Calculations on CsHf2Ti4GaSi9Te2 in Pmm2 with r2SCAN+rVV10 yield a cell volume of 339.5 Å³ and a number of formula units Z of 1.

Calculations on AuInTe₂ in I4̄2m with r2SCAN+rVV10 yield a unit cell volume (16 atoms) of 533.8 Å³.

Calculations on LaCu₃Al₂ in P6/mmm with HSE12s+SOC yield a cell volume V of 105.1 Å³ and a number of atoms in the cell of 6.

With r²SCAN, we obtain for KAlSn₂F₈ in P1̄ a unit cell volume of 196.8 Å³, a number of formula units Z of 1 and a volume per atom of 16.40 Å³.

Calculations on LiZnPTe₃Se in P1 with PBEsol (remark: doubtful: the cells may differ in a second way, such as a distortion that only some of them made, so their differences needn't come from the stated change) yield a unit-cell volume (Z = 1) of 198.1 Å³.

With r²SCAN, we obtain for Mo5GeB2 in I4/mcm a volume of the conventional unit cell (32 atoms) of 411.2 Å³.

Calculations on BaCuO₂ (barium cuprate) in Cmcm with MACE-MPA-0 (machine-learned potential) yield a cell volume V (16 atoms) of 271.6 Å³.

Calculations on HfTiW₄ in F4̄3m with PBE yield a unit cell volume of 429.8 Å³ and a number of formula units Z of 4.

Calculations on Cs2AgInCl6 double perovskite in Fm-3m with r²SCAN yield a conventional cell volume of 1164 Å³, a number of atoms in the cell of 40 and a volume per atom of 29.11 Å³.

Calculations on Au₂ZnSiO₄ in I4̄ with SevenNet-l3i5 (machine-learned potential) yield a unit cell volume of 222.1 Å³ and a number of atoms in the cell of 16.

Calculations on SnPt2Se6 in P-31m with HSE06+D3 yield a unit cell volume of 216.9 Å³, a number of atoms in the cell of 9 and a volume per atom of 24.10 Å³.

Calculations on RuN₂ (ruthenium dinitride) in Pnnm with r²SCAN yield a cell volume V (6 atoms) of 53.99 Å³.

With r²SCAN, we obtain for MgLa₂MoO₆ in R3̄ a volume of the conventional unit cell (hexagonal axes) of 376.1 Å³ and a number of atoms in the cell of 30.

With LDA, we obtain for Sr₂GaBiO₆ in C2/m a unit cell volume of 256.2 Å³ and a number of atoms in the cell of 20.

Calculations on Pb4PtSe2Te3 in I4mm with PBEsol yield a volume of the unit cell (Z = 2) of 567.0 Å³ and a volume per atom of 28.35 Å³.

Calculations on La₃Tl in Pm3̄m with CHGNet 0.3.0 (machine-learned potential) yield a volume of the unit cell of 131.6 Å³ and a number of atoms in the cell of 4.

With PBEsol, we obtain for Ag₂CaSiS₄ in Pmn2₁ a volume of the conventional unit cell (16 atoms) of 357.6 Å³.

Calculations on TiV₂N in P4/nmm with PBEsol yield a volume of the unit cell (Z = 2) of 91.02 Å³.

With SevenNet-0 (machine-learned potential), we obtain for TiTa₂Nb₂N₅ in C2/m a cell volume (20 atoms) of 216.4 Å³.

Calculations on HfZrGe₂O₈ in Cm with PBE yield a volume of the conventional unit cell of 303.2 Å³ and a number of formula units Z of 2.

Calculations on Mg4Hg2STe5 in P3m1 with r²SCAN yield a unit cell volume (Z = 1) of 310.6 Å³.

With PBEsol, we obtain for LaZnSn in Ima2 a unit-cell volume (Z = 4) of 300.6 Å³ and a volume per atom of 25.05 Å³.

Calculations on ordered IrSBr₀.₅Cl₀.₅ in Pmm2 with r2SCAN+rVV10 yield a cell volume of 125.2 Å³, a number of atoms in the cell of 6 and a volume per atom of 20.86 Å³.

Calculations on BaNbF7 in P21/m with r2SCAN+rVV10 yield a volume of the conventional unit cell (Z = 2) of 254.3 Å³.

With PBEsol+D3(BJ), we obtain for Li₆NCl₃ in I4/m a unit cell volume of 286.2 Å³ and a number of formula units Z of 2.

Calculations on Ca₂Ir₂ZnSn₃ in Cm with r²SCAN yield a volume of the conventional unit cell of 345.0 Å³ and a number of formula units Z of 2.

Calculations on VFeNi₄ in Cmmm with PBEsol (remark: doubtful) yield a volume of the unit cell of 128.0 Å³ and a number of formula units Z of 2.

Calculations on AgCu₈In₃ in R3m with r²SCAN yield a volume of the conventional unit cell (hexagonal axes) of 519.0 Å³, a number of formula units Z of 3 and a volume per atom of 14.42 Å³.

Calculations on alpha-tungsten silicide with PBE yield a conventional cell volume of 82.03 Å³ and a number of formula units Z of 2.

With r²SCAN, we obtain for Ba₂CaZr₃O₉ in P3̄m1 a cell volume V (15 atoms) of 218.3 Å³ and a volume per atom of 14.55 Å³.

With HSE06, we obtain for Hg2SiGePAs3 in P1 a conventional cell volume of 190.7 Å³ and a number of formula units Z of 1.

With PET-OMat-S (machine-learned potential), we obtain for HfPtSn in F-43m a cell volume V of 259.6 Å³ and a number of formula units Z of 4.